Computed values

According to r2SCAN+U+rVV10, CoCsBr3 (C2/m, monoclinic) has a hole mass (at 24° from [101]) of 1.7 m_e, a hole mass (along b) of 5.8 m_e and a hole mass (at 14° from [10−1]) of 15 m_e.
According to HSE06, a Ga-for-Al substitution in theta-aluminum(III) oxide (remark: at or just beyond a band edge in HSE06) has a transition level above valence band (0/-1) of 6.81 eV and a transition level below conduction band (0/-1) of -0.24 eV.